Calculated properties

MgSc₂Sn (P4/mmm, tetragonal) by LDA -> softest optical mode frequency at q = 0 (negative if unstable) 145.5 cm-1
Cs2MgI4 (I4/mmm) by BLYP -> softest optical mode frequency at q = 0 (negative if unstable) -25.14 cm-1, mean electronic dielectric constant ε∞ 3.127, zero-frequency electronic refractive index (directional average) 1.768, ne − no -0.041
ordered Cd₀.₅Zn₀.₅Te (P-4m2, tetragonal) by MACE-MPA-0 (machine-learned potential) -> softest optical mode frequency at q = 0 (negative if unstable) 30.59 cm-1
zinc-blende BeS (F-43m), +1.5% biaxial strain in the (001) plane by r²SCAN -> softest optical mode frequency at q = 0 (negative if unstable) 540.3 cm-1
PbCdBr₂I₂ (C2/m, monoclinic), +1.12% shear strain between [010] and [001] by HSE06+D3 -> softest optical mode frequency at q = 0 (negative if unstable) 33.36 cm-1
TaNb₃RuN₅ (P3m1, trigonal) by PBEsol -> softest optical mode frequency at q = 0 (negative if unstable) -180.9 cm-1
La₃Y₃Zn₃AlSn₂ (Imm2, orthorhombic), on the lattice of La3Y3Zn3AlGa2 by PBEsol -> softest optical mode frequency at q = 0 (negative if unstable) 33.47 cm-1
MgGa₁₂ (Im-3, cubic) by PET-OMat-S (machine-learned potential) -> softest optical mode frequency at q = 0 (negative if unstable) -37.75 cm-1
ordered Ag₂Te₀.₅Se₂.₅ (I4/m, tetragonal) by MACE-MPA-0 (machine-learned potential) -> softest optical mode frequency at q = 0 (negative if unstable) 49.86 cm-1
Nb₈V (I4/mmm, tetragonal) by GFN1-xTB (tight binding) -> softest optical mode frequency at q = 0 (negative if unstable) 70.73 cm-1
K₄ZnSb₂ (R-3m, rhombohedral), +2% biaxial strain in the (10-10) plane by r²SCAN -> softest optical mode frequency at q = 0 (negative if unstable) 27.63 cm-1
MgAg₂SiSe₄ (I-42m, tetragonal), +1.5% uniaxial strain along [001] by PBEsol -> softest optical mode frequency at q = 0 (negative if unstable) 35.18 cm-1